First-principles data

r²SCAN+U gives MoFr2OF5 (space group I4mm) a net magnetic moment of 0.11 μB per atom.
DFT (r2SCAN) predicts that TiFeCoZn (space group P-4m2) has a net magnetic moment of 0.06 μB per atom.
DFT (r2SCAN) gives Ti3VMo (space group P21/m) a net magnetic moment of 0.00 μB per atom.
DFT (r2SCAN) gives Sn6Co6Sc (space group P6/mmm) a net magnetic moment of 0.00 μB per atom.
r²SCAN+U gives MgVSi2O6 (space group C2/c) a net magnetic moment of 0.00 μB per atom.
r²SCAN+rVV10 gives AgGdBaSe3 (space group Cmcm) a net magnetic moment of 0.00 μB per atom.
optB88-vdW+SOC predicts that InPt6Co (space group P4/mmm) (remark: not the ground state) has a net magnetic moment of 0.35 μB per atom.
DFT (r2SCAN) gives Sc2MgO4 (space group Fd-3m) a net magnetic moment of 0.00 μB per atom.
r²SCAN+U gives FeCu4La4BaO13 (space group P4/m) a net magnetic moment of 0.00 μB per atom.
DFT (r2SCAN) predicts that LaRu2P (space group Cmcm) has a net magnetic moment of 0.00 μB per atom.
DFT (r2SCAN) gives Ga5NiSc6 (space group Cmmm) a net magnetic moment of 0.10 μB per atom.
r²SCAN+U+rVV10 predicts that RbK2TiBr6 (space group P1) has a net magnetic moment of 0.10 μB per atom.
DFT (r2SCAN) gives Co9Ge (space group P21/m) a net magnetic moment of 1.54 μB per atom.
DFT (r2SCAN) predicts that Ti4FeRu3 (space group Pmmm) has a net magnetic moment of 0.00 μB per atom.
DFT (r2SCAN) gives AlCaGe (space group P-62m) a net magnetic moment of 0.00 μB per atom.
DFT (r2SCAN) gives cubic perovskite CaCsF3 a net magnetic moment of 0.00 μB per atom.
DFT (r2SCAN) predicts that MnMg2N3 (space group P-1) has a net magnetic moment of 0.00 μB per atom.
r²SCAN+rVV10 gives NpMg2Rb3S6 (space group C2/m) a net magnetic moment of 0.00 μB per atom.
DFT (r2SCAN) predicts that In4Sc5Y (space group P4/mmm) has a net magnetic moment of 0.00 μB per atom.
HSE06+D3 predicts that CF8S (space group Cmc21) has a net magnetic moment of 0.00 μB per atom.
r²SCAN+U gives Cu2MgP2O8 (space group C2) a net magnetic moment of 0.00 μB per atom.
DFT (r2SCAN) gives InCu6O8 (space group Fm-3m) a net magnetic moment of 0.06 μB per atom.
r²SCAN+U gives VYbLi2F8 (space group I-4) a net magnetic moment of 0.08 μB per atom.
r²SCAN+rVV10 predicts that ScBiO4 (space group Cmmm) has a net magnetic moment of 0.00 μB per atom.